Calculated properties

| crystal | space group | functional | result |
|---|---|---|---|
| Hf₂Nb₂Rh | I4/mmm | r²SCAN | density 11.73 g/cm³; energy above competing phases -18 meV/atom; cohesive energy 6.61 eV/atom; states at Fermi level 0.94 per eV per atom |
| YMn3B2 | P6/mmm | r²SCAN | wavelength (dip in reflectance) 390 nm; reflectance (dip in reflectance) 39 % |